DFT results

crystal; symmetry; case; functional; remark; result
rock-salt CaO; Fm-3m; O vacancy; DD-RSH-CAM; further charges may be stable; "trap level Et − Ev (+1/+2) 3.08 eV; trap depth Ec − Et (+1/+2) 3.98 eV; trap level Et − Ev (0/+1) 4.90 eV; donor ionization energy (0/+1) 2.17 eV"
Ca3BN3; P4/mmm; nitrogen interstitial; DFT-HSE06; -; "trap level Et − Ev (0/+1) 0.61 eV; donor ionization energy (0/+1) 0.72 eV; acceptor ionization energy (−1/0) 0.82 eV; trap depth Ec − Et (−1/0) 0.51 eV; trap level Et − Ev (−3/−1) 0.93 eV; trap depth Ec − Et (−3/−1) 0.40 eV"